Calculations on hole-type charge carriers in MgNa2B4N4H20 (#88) with r2SCAN with spin–orbit coupling (remark: The holes are so heavy that they may hop rather than move in bands, which the calculation assumes) yield a 300 K Seebeck coefficient when doped to 1e+18 carriers per cubic centimeter of 766 μV K⁻¹, a 300 K Seebeck coefficient when doped to 1e+19 carriers per cubic centimeter of 568 μV K⁻¹, a 300 K Seebeck coefficient when doped to 1e+20 carriers per cubic centimeter of 369 μV K⁻¹ and a 300 K Seebeck coefficient when doped to 1e+21 carriers per cubic centimeter of 171 μV K⁻¹.
With r2SCAN+rVV10 with HSE06 band edges, we obtain for Te vacancy in BiTeI (P21/m) (in equilibrium with the phases into which the crystal would decompose) (remark: further charges may be stable) an E_f(q = +2, EF = E_VBM) of 0.19 eV, an E_f(q = +1, EF = E_VBM) of 0.77 eV, an E_f(q = 0, EF = E_VBM) of 1.16 eV, an E_f(q = -1, EF = E_VBM) of 2.56 eV and an E_f(q = -2, EF = E_VBM) of 3.65 eV.